Computed values

MgCuAs in P4/nmm, #129
functional: DFT (r2SCAN)
magnetic moment: 0.00 μB/formula unit

Ta2SiNS4 in P-3m1, #164
functional: r2SCAN+rVV10
total magnetic moment per formula unit: 0.00 μB

Mn2AlO6 in Cmmm, #65
functional: DFT (r2SCAN)
net magnetic moment: 2.00 μB/formula unit

La3Mg2As2S2 in R-3m, #166
functional: r2SCAN+rVV10
net magnetisation: 0.00 μB per formula unit

NaCrF6 in Pnma
functional: r2SCAN+U
magnetic moment: 1.00 μB/formula unit

Sr8O7(O2) in Pmma, #51
functional: DFT (r2SCAN)
magnetic moment per formula unit: 0.00 μB

Mn3NbO6 in C2/c
functional: DFT (r2SCAN)
net moment: 0.00 μB/formula unit

Ni3RuPt in P-1, #2
functional: DFT (r2SCAN)
total spin moment per formula unit: 3.42 μB

Ti13Nb3 in Amm2, #38
functional: DFT (r2SCAN)
net magnetic moment: 1.13 μB/formula unit

titanium monophosphide (TiP) in F-43m, #216
functional: DFT (r2SCAN)
net magnetic moment: 0.00 μB/formula unit

LaNbS4 in P-1
functional: r2SCAN+rVV10
remark: the magnetic order is undecided
total magnetic moment per formula unit: 0.1 μB

NaSrOsTcO6 in R3
functional: DFT (r2SCAN)
total spin moment: 0.00 μB/formula unit

CrCo2Zn in P4/mmm, #123
functional: DFT (r2SCAN)
total magnetic moment: 0.00 μB/formula unit

Cs2Li2NiF6 in C2/m, #12
functional: r2SCAN+U
magnetic moment per formula unit: 2.00 μB

Mn3Bi4O6F6 in I-43m, #217
functional: DFT (r2SCAN)
remark: another spin order may be lower
total spin moment per formula unit: 5.00 μB

FeCo3Ni3 in I4mm, #107
functional: SCAN+rVV10
total magnetic moment: 10.19 μB/formula unit